Crystal, Symmetry, Method, Result, experiment
zirconium cobalt nitride Zr6Co2N, P21/c, "r2SCAN, harmonic, at constant volume", isochoric heat capacity at 298 K from r2SCAN harmonic lattice dynamics 206.1 J/(mol K), -
TaW2N3, R32, GGA-PBEsol, lowest zone-centre optic mode frequency (negative when imaginary) 143.8 1/cm; orientation-averaged linear thermal expansion coefficient αL(300 K) 6.171 ppm/K; linear thermal expansivity normal to the c-axis at 300 K 6.134 ppm/K; c-axis coefficient of thermal expansion (CTE) at 300 K 6.244 ppm/K; overall Grueneisen parameter (T = 300 K) 2.213; heat capacity at constant pressure (300 K) 122.58 J/(mol K), -
Ba-Ag-Al compound Ba2Ag5Al3, Ibam, r²SCAN, energy above the convex hull 98 meV/atom; cohesive energy (E_coh) 3.12 eV/atom; DOS(EF) 0.49 per eV per atom; γ_bare 11.5 mJ/(mol K²); mass per unit volume 6.24 g/cm3, -
ε-FeSi-type nickel monosilicide (NiSi), -, PET-OMAD-S (machine-learned potential), lowest zone-centre optic mode frequency (negative when imaginary) 118.2 1/cm; orientation-averaged linear thermal expansion coefficient αL(300 K) 14.70 ppm/K; overall Grueneisen parameter (T = 300 K) 2.420; heat capacity at constant pressure (300 K) 46.08 J/(mol K); entropy at 298.15 K 53.02 J/(mol K), "NiSi (Pnma): linear thermal expansion coefficient 12 10⁻⁶/K (approximate average for polycrystalline thin film), heat capacity 45.63 J/(mol K) (293 K), standard entropy 44.4 J/(mol K) (298 K)"